First-principles data

According to r2SCANh, Zn₁₂Ge₅O₂₁(SO₃) (No. 1) has a cell volume (42 atoms) of 544.7 Å³. According to DFT (PBEsol), MgCd₂Te₃ (No. 9) has a volume of the unit cell (24 atoms) of 813.2 Å³. According to r2SCAN+U, Cu₄Hf₃O₈ (No. 166) has a unit cell volume (hexagonal axes, 45 atoms) of 628.2 Å³. According to r2SCAN meta-GGA, LiOsO2F2 (P21212) has a unit cell volume of 126.7 Å³ and a number of formula units Z of 2. At the AM05 level, Cu₂ZnBr₄ (No. 111) shows a cell volume (Z = 1) of 176.3 Å³. At the r2SCAN+U level, Cs₂Li₃Mn₃O₈ (No. 22) shows a unit cell volume of 1296 Å³ and a number of formula units Z of 4. According to DFT (PBEsol), BaSrGa₂F₁₀ (No. 44) has a unit cell volume (28 atoms) of 439.0 Å³. According to HSE06 hybrid DFT, silicon disulfide (No. 132) has a unit cell volume of 209.3 Å³ and a number of atoms in the cell of 6. According to PET-OMat-S (machine-learned potential), TiTaSi4 (F222) has a volume of the conventional unit cell of 346.7 Å³, a number of atoms in the cell of 24 and a volume per atom of 14.45 Å³. According to r2SCAN+U, calcite-type iron borate has a unit cell volume (hexagonal axes) of 270.3 Å³ and a number of atoms in the cell of 30. At the r2SCAN meta-GGA level, CsScMnI6 (P312) shows a cell volume V (9 atoms) of 427.0 Å³. At the PET-OMat-S (machine-learned potential) level, Cs₂YbBr₄ (No. 139) shows a volume of the conventional unit cell (Z = 2) of 574.3 Å³.